Calculated properties

wurtzite LiBr (P63mc) by DFT (PBEsol) → cell volume V (Z = 2) 98.00 Å³
Ba2RuZnN (P4/mmm, #123) by SevenNet-0 (machine-learned potential) → cell volume 138.9 Å³, number of atoms in the cell 5, volume per atom 27.78 Å³
atokite (Pd3Sn) by BEEF-vdW → unit cell volume (Z = 1) 67.56 Å³
cubic SrTiO3 (Pm-3m, #221) by DFT (PBE) → cell volume (Z = 1) 61.28 Å³
TlInTeO6 (Cmmm, #65) by r2SCAN+rVV10 → cell volume V (72 atoms) 918.7 Å³
YHfIr2 (P4/mmm, #123) by DFT (PBEsol) → conventional cell volume (4 atoms) 73.03 Å³
cubic perovskite PbZrO3 by HSE06 hybrid DFT → volume of the unit cell (5 atoms) 71.51 Å³
RhNi3Ag2 (Amm2) by r2SCAN meta-GGA → cell volume 160.8 Å³, number of formula units Z 2
Cd4Hg3SeTe6 (R3m) by Stillinger-Weber (force field) → unit-cell volume (hexagonal axes) 1382 Å³, number of formula units Z 3, volume per atom 32.90 Å³
InSnTe3 (P-31m, #162) by optB88-vdW → unit cell volume (10 atoms) 352.8 Å³
BiSbS2F2 (Cmc21, #36) by r2SCAN meta-GGA → unit cell volume 520.1 Å³, number of atoms in the cell 24, volume per atom 21.67 Å³
LuScCCl2 (P2/m, #10) by r2SCAN+D3(BJ) → cell volume V 190.0 Å³, number of atoms in the cell 10